We ran DFT-PBEsol on MoPd3 in I4/mmm (on the lattice of NbPd3) and found that its basal-plane resistivity scaling figure of merit (ρ_0λ) is 7.599 10⁻¹⁶ Ω m² and its ρ_0 × λ (∥ c) is 23.02 10⁻¹⁶ Ω m².
We ran DFT-r2SCAN on B2 ScAg (+2% [001] uniaxial strain) and found that its basal-plane resistivity scaling figure of merit (ρ_0λ) is 10.35 10⁻¹⁶ Ω m², its ρ_0 × λ (∥ c) is 9.603 10⁻¹⁶ Ω m², its strain energy E_s is 1.420 meV/atom and its axial stress under uniaxial loading (tensile positive) is 1.173 GPa.
When MoCu in #123 is calculated with DFT (LDA), the basal-plane resistivity scaling figure of merit (ρ_0λ) is 4.742 10⁻¹⁶ Ω m² and the ρ_0 × λ (∥ c) is 12.16 10⁻¹⁶ Ω m².
We ran DFT-PBEsol on RuAgRh₂ in #156 and found that its basal-plane resistivity scaling figure of merit (ρ_0λ) is 5.412 10⁻¹⁶ Ω m² and its ρ_0 × λ (∥ c) is 9.960 10⁻¹⁶ Ω m².
We ran DFT-r2SCAN on CoNiGe₂ in #123 (with the lattice vectors of CoNiSi₂) and found that its basal-plane resistivity scaling figure of merit (ρ_0λ) is 7.493 10⁻¹⁶ Ω m² and its ρ_0 × λ (∥ c) is 9.523 10⁻¹⁶ Ω m².
We ran DFT-PBEsol on NiAs-type IrSn (under biaxial strain of -1.6% in the (0001) plane) and found that its basal-plane resistivity scaling figure of merit (ρ_0λ) is 9.624 10⁻¹⁶ Ω m², its ρ_0 × λ (∥ c) is 14.60 10⁻¹⁶ Ω m², its strain energy E_s is 7.899 meV/atom and its average in-plane stress (tensile positive) is -4.187 GPa.
We ran PW91 on HfTiC in #160 and found that its basal-plane resistivity scaling figure of merit (ρ_0λ) is 11.59 10⁻¹⁶ Ω m² and its ρ_0 × λ (∥ c) is 18.53 10⁻¹⁶ Ω m².
We ran DFT-PBEsol on dibarium nitride (Ba₂N) in #166 and found that its basal-plane resistivity scaling figure of merit (ρ_0λ) is 22.21 10⁻¹⁶ Ω m² and its ρ_0 × λ (∥ c) is 82.39 10⁻¹⁶ Ω m².
When white tin (elemental tin) (pressurized to 1 GPa) is calculated with DFT-PBEsol, the basal-plane resistivity scaling figure of merit (ρ_0λ) is 7.740 10⁻¹⁶ Ω m² and the ρ_0 × λ (∥ c) is 9.107 10⁻¹⁶ Ω m².
We ran DFT-r2SCAN on Ti2VCN2 in I4/mmm and found that its basal-plane resistivity scaling figure of merit (ρ_0λ) is 6.218 10⁻¹⁶ Ω m², its ρ_0 × λ (∥ c) is 29.57 10⁻¹⁶ Ω m², its ν_VRH is 0.218, its polycrystalline longitudinal elastic wave velocity v_l is 10.16 km/s, its isotropic aggregate V_S is 6.103 km/s and its Debye temperature (elastic) is 954.6 K.
When HfTaCu₂ in #187 (with the lattice vectors of TiTaCu₂) is calculated with DFT-r2SCAN, the basal-plane resistivity scaling figure of merit (ρ_0λ) is 11.89 10⁻¹⁶ Ω m² and the ρ_0 × λ (∥ c) is 11.75 10⁻¹⁶ Ω m².
When palladium ditelluride (PdTe₂) in #164 (pressurized to 3 GPa) is calculated with DFT-PBEsol, the basal-plane resistivity scaling figure of merit (ρ_0λ) is 11.89 10⁻¹⁶ Ω m² and the ρ_0 × λ (∥ c) is 12.40 10⁻¹⁶ Ω m².
We ran DFT-PBEsol on tetragonal lanthanum carbide in #139 (under biaxial strain of +1.2% in the (001) plane) and found that its basal-plane resistivity scaling figure of merit (ρ_0λ) is 14.52 10⁻¹⁶ Ω m², its ρ_0 × λ (∥ c) is 9.463 10⁻¹⁶ Ω m², its strain energy E_s is 3.211 meV/atom and its average in-plane stress (tensile positive) is 2.564 GPa.
When elemental tantalum (Ta) in #229 (under biaxial strain of +0.5% in the (001) plane) is calculated with DFT-PBEsol, the basal-plane resistivity scaling figure of merit (ρ_0λ) is 4.191 10⁻¹⁶ Ω m², the ρ_0 × λ (∥ c) is 4.092 10⁻¹⁶ Ω m², the strain energy E_s is 0.746 meV/atom and the average in-plane stress (tensile positive) is 1.229 GPa.
When beta-tin Si in I41/amd is calculated with PW91, the basal-plane resistivity scaling figure of merit (ρ_0λ) is 6.394 10⁻¹⁶ Ω m² and the ρ_0 × λ (∥ c) is 6.344 10⁻¹⁶ Ω m².
When fcc lanthanum metal (under biaxial strain of -2% in the (001) plane) is calculated with DFT-r2SCAN, the basal-plane resistivity scaling figure of merit (ρ_0λ) is 7.904 10⁻¹⁶ Ω m², the ρ_0 × λ (∥ c) is 7.439 10⁻¹⁶ Ω m², the strain energy E_s is 2.774 meV/atom and the average in-plane stress (tensile positive) is -0.659 GPa.